{"compound": "NaPd2In", "space_group": "I4/mmm", "method": "LDA", "volume of the unit cell (Z = 2) [Å³]": 128.6, "volume per atom [Å³]": 16.08}
{"compound": "MoCl3 (molybdenum trichloride)", "space_group": "P-62m", "method": "r2SCAN+rVV10", "volume of the unit cell [Å³]": 195.7, "number of formula units Z": 2, "volume per atom [Å³]": 24.46}
{"compound": "Sc2Pd9Te", "space_group": "P4/mmm", "method": "r²SCAN", "volume of the unit cell [Å³]": 192.1, "number of formula units Z": 1}
{"compound": "AgLuS2", "space_group": "R-3m", "method": "PBE", "volume of the unit cell (hexagonal axes) [Å³]": 310.4, "number of formula units Z": 3}
{"compound": "Ba2Ag7Ga2", "space_group": "C2/m", "method": "r²SCAN", "volume of the unit cell [Å³]": 513.9, "number of formula units Z": 2}
{"compound": "half-Heusler TaFeSb", "space_group": "F-43m", "method": "PBEsol", "volume of the unit cell [Å³]": 204.1, "number of formula units Z": 4}
{"compound": "CsZr3Se6", "space_group": "C2/m", "method": "r²SCAN", "volume of the unit cell (20 atoms) [Å³]": 673.8}
{"compound": "Sr4Rh2Au2CN", "space_group": "I4/mmm", "method": "HISS+SOC", "volume of the unit cell [Å³]": 446.9, "number of atoms in the cell": 20}